First-principles data

Zr5Ge3N (P63/mcm) by DFT-r2SCAN → quadrupole coupling size (N) 0.576 MHz, highest NQR line (N) 0.432 MHz
CaOS3Y2 (#8) by DFT-r2SCAN (remark: without LO-TO splitting) → highest zone-center phonon frequency 408 cm-1
rubidium chromium fluoride Rb2CrF6 (#225) by DFT-HSE06 → calculated band gap 3.35 eV
Cu-Al compound CuAl7 (#225) by DFT-r2SCAN → interband ε2 (3 eV) 10, interband ε2 (5 eV) 3.1
Cr-Al compound CrAl (#129), neutral hydrogen interstitial defect (H_i), 32-atom supercell, Al-rich conditions by DFT-HSE06 (remark: doubtful: it includes the strain energy of another functional's geometry) → formation energy 0.03 eV
Cu3F4H8N2O12P4 (#14) by DFT-HSE06 → calculated least direct gap 4.16 eV
P3221 SiO2(10-10) on P63mc AlN(11-20) by r²SCAN+rVV10 → shortest distance across 1.74 Å
palladium silicide PdSi2 (#64), (001) surface, Si-terminated, with 2 Pd beneath by DFT-r2SCAN → work function 4.76 eV
mercury cadmium selenide HgCd2Se3 (#9) by r²SCAN+rVV10 → mean electron effective mass 0.06 m_e
Ir3O20Ru2Si2Ti3 (#65) by r²SCAN+U (remark: the magnetic order is undecided) → largest atomic moment 0.31 μB, magnetisation 0.05 T, size of the spin polarisation at Fermi level 27 %, lead of parallel spins over the best other order -1 meV per magnetic atom
Pb4Sb2Te7 (#166) by r²SCAN+rVV10 → exfoliation energy 20.1 meV/Å²
strontium thioaluminate (#70), aluminum-on-sulfur antisite defect (Al_S), 32h site at (0.0, 0.25, 0.67), under the most favorable growth conditions for the defect by r²SCAN with HSE06 band edges (remark: further charges may be stable) → formation energy with Fermi level in mid gap 3.44 eV